DFT results

r2SCAN predicts that NiGa2Al6 in P-62m has a free-carrier plasma frequency of 6.57 eV, an rms band velocity at the Fermi level of 12.0 ×10⁵ m/s, a ρ·λ of 14.1 ×10⁻¹⁶ Ω m², an ω_p,min of 5.25 eV, a largest intraband plasma frequency of 8.62 eV and a ρλ product along the best axis of 8.39 ×10⁻¹⁶ Ω m². r2SCAN predicts that tetragonal Sm5Ga3 in #140 has a free-carrier plasma frequency of 1.71 eV, an rms band velocity at the Fermi level of 1.84 ×10⁵ m/s, a ρ·λ of 35.6 ×10⁻¹⁶ Ω m², an ω_p,min of 1.13 eV, a largest intraband plasma frequency of 1.93 eV and a ρλ product along the best axis of 28.5 ×10⁻¹⁶ Ω m². r2SCAN+rVV10 gives monoclinic VSI in #11 a free-carrier plasma frequency of 1.39 eV, an rms band velocity at the Fermi level of 2.69 ×10⁵ m/s, a ρ·λ of 70.4 ×10⁻¹⁶ Ω m², an ω_p,min of 0.83 eV, a largest intraband plasma frequency of 1.72 eV and a ρλ product along the best axis of 48.6 ×10⁻¹⁶ Ω m². r2SCAN gives Cr5Ir in Cmmm a free-carrier plasma frequency of 3.01 eV, an rms band velocity at the Fermi level of 2.71 ×10⁵ m/s, a ρ·λ of 17.0 ×10⁻¹⁶ Ω m², an ω_p,min of 2.68 eV, a largest intraband plasma frequency of 3.16 eV and a ρλ product along the best axis of 15.7 ×10⁻¹⁶ Ω m². r2SCAN gives orthorhombic MgPd2 in #62 a free-carrier plasma frequency of 4.54 eV, an rms band velocity at the Fermi level of 7.67 ×10⁵ m/s, a ρ·λ of 19.0 ×10⁻¹⁶ Ω m², an ω_p,min of 3.62 eV, a largest intraband plasma frequency of 4.98 eV and a ρλ product along the best axis of 15.4 ×10⁻¹⁶ Ω m². r2SCAN gives orthorhombic Sr2NiSi3 in #25 a free-carrier plasma frequency of 3.35 eV, an rms band velocity at the Fermi level of 5.22 ×10⁵ m/s, a ρ·λ of 24.3 ×10⁻¹⁶ Ω m², an ω_p,min of 2.42 eV, a largest intraband plasma frequency of 4.16 eV and a ρλ product along the best axis of 17.3 ×10⁻¹⁶ Ω m². r2SCAN predicts that τ-Ta2Ni21B6 has a free-carrier plasma frequency of 2.65 eV, an rms band velocity at the Fermi level of 2.03 ×10⁵ m/s and a ρ·λ of 15.5 ×10⁻¹⁶ Ω m². r2SCAN predicts that tetragonal TiRh5In4 in #123 has a free-carrier plasma frequency of 3.54 eV, an rms band velocity at the Fermi level of 3.98 ×10⁵ m/s, a ρ·λ of 17.6 ×10⁻¹⁶ Ω m², an ω_p,min of 3.19 eV, a largest intraband plasma frequency of 4.16 eV and a ρλ product along the best axis of 13.7 ×10⁻¹⁶ Ω m².